DFT results

crystal; functional; remark; result
CuGaO2(01-12) grown on TaRuSb(110); r2SCAN+rVV10; -; "work per unit area to separate the interface into two free surfaces 1.84 J m-2; minimum atom–atom distance between film and substrate 2.04 angstrom; interface dipole Δ -0.24 eV"
CsICl2(10-11) grown on ThNiSn(110); r2SCAN+rVV10; -; "work per unit area to separate the interface into two free surfaces 2.28 J m-2; minimum atom–atom distance between film and substrate 2.40 angstrom; interface dipole Δ 2.10 eV"
Th(100) grown on LaSb(100); r2SCAN+rVV10; -; "work per unit area to separate the interface into two free surfaces 1.42 J m-2; minimum atom–atom distance between film and substrate 3.24 angstrom; ΔΦ (film relative to the substrate) -0.612 eV"
TiO2(100) (P42/mnm) grown on Ca4Al6O13(100); r2SCAN+rVV10; -; "work per unit area to separate the interface into two free surfaces 1.06 J m-2; minimum atom–atom distance between film and substrate 1.73 angstrom; interface dipole Δ 1.28 eV"
F-43m TiPtGe(100) on P-1 Nb2Se9(001); r2SCAN+rVV10; -; "work per unit area to separate the interface into two free surfaces 2.19 J m-2; minimum atom–atom distance between film and substrate 2.39 angstrom; interface dipole Δ -0.784 eV"
CaPtF6(01-12) grown on monoclinic HfZrO4(102) [ferroelectric hafnia (210)]; r2SCAN+rVV10; -; "work per unit area to separate the interface into two free surfaces 1.06 J m-2; minimum atom–atom distance between film and substrate 2.10 angstrom; interface dipole Δ 0.298 eV"
LuIr2(110) grown on Na2S(110), lattice match 2; r2SCAN+rVV10; this method failed a lab check: work of separation; work per unit area to separate the interface into two free surfaces 1.47 J m-2
LaTe(100) grown on Co2MnAl(100); r2SCAN+rVV10; -; "work per unit area to separate the interface into two free surfaces 2.07 J m-2; minimum atom–atom distance between film and substrate 2.17 angstrom; ΔΦ (film relative to the substrate) -1.35 eV"